Computed values

Pd4Pt3In in C2/m by r2SCAN -> elastic constant C46 6.4 GPa
YZr2Zn in Immm by r2SCAN -> intraband plasma frequency 3.52 eV, rms Fermi velocity ⟨v_F²⟩^(1/2) 3.84 ×10⁵ m/s, ρ0 × λ 16.1 ×10⁻¹⁶ Ω m², lowest Drude plasma frequency 2.75 eV, ωp,max 4.16 eV, ρλ product along the best axis 12.0 ×10⁻¹⁶ Ω m²
ZrSi2 in Pnma, Si and Zr on each other's sites, charge: 0 by r2SCAN -> ΔE for site exchange of a nearby atom pair 3.80 eV
(001)-oriented UGeO4 surface in I4_1/a, 8.2 Å film by PBEsol -> largest atomic spin magnetic moment 2.099 μ_B
La5Ni2Bi in I4/mcm by r2SCAN -> ⟨V_Bader⟩(La) 27.3 Å³, ⟨V_Bader⟩(Ni) 26.2 Å³, ⟨V_Bader⟩(Bi) 43.0 Å³
RaTaO3 in Pm-3m by r2SCAN+rVV10 -> volume 14.0 Å³ per atom
a-HfO2/Ni3Ir interface by r2SCAN with HSE06 band edges (remark: a learned potential made the glass; doubtful) -> hole barrier height 3.46 eV
BaLiZnAl in R3m, on the lattice of BaCuZnAl by GAM -> density of electronic states g(E) within roughly 0.2 eV on either side of the Fermi level 0.572 states/eV per atom, ⟨vF⟩ 4.429 10⁵ m/s